DFT results

Pd4Zn3 (R-3)
functional: DFT (r2SCAN)
principal EFG component Vzz at the Zn site: -0.96 ×10²¹ V/m²
quadrupole asymmetry parameter for zinc: 0.31
Zn NQCC (absolute value): 2.85 MHz
maximum zinc nuclear quadrupole resonance (NQR) frequency: 0.838 MHz

Ag (110) contact to orthorhombic SrZrO3 (010), fit 4
functional: r2SCAN+rVV10 with HSE06 band edges
remark: this method failed a lab check: a barrier's change between two metals on one substrate
n-type barrier height: 1.85 eV
p-type barrier height: 3.45 eV